First-principles data

- Zr₀.₁₁₉Sn₀.₈₈₁O₂ in P4₂/mnm, tetragonal, substitutionally disordered alloy: HSE calculated band gap 3.23 eV
- LiCu2F5 in Cmcm: HSE calculated band gap 4.70 eV
- Ba₃Ca₂Ge₂N₆ in C2/c, monoclinic: HSE calculated band gap 2.62 eV
- Zr2SSeTe2 in Imm2: r²SCAN calculated band gap 0.00 eV
- Cu₅AuZn₇ in Imm2, orthorhombic: r²SCAN calculated band gap 0.00 eV
- Rb₂InMoF₆ in Fm3̄m, cubic: HSE calculated band gap 4.16 eV
- GaAl₆As₇ in R3m, rhombohedral: HSE calculated band gap 2.05 eV
- LiZnCl₃ in Cmc2₁, orthorhombic: HSE calculated band gap 5.88 eV
- RaBa in Cmcm, orthorhombic: r²SCAN calculated band gap 0.00 eV
- Sc₄Te₃SeCl₄ in Fmm2, orthorhombic: HSE06+D3 calculated band gap 1.33 eV
- YSeCl in Pmmn, orthorhombic: an optimally tuned hybrid with spin-orbit coupling calculated band gap 4.02 eV
- L12 TiPd₃ in Pm3̄m, cubic: HSE calculated band gap 0.00 eV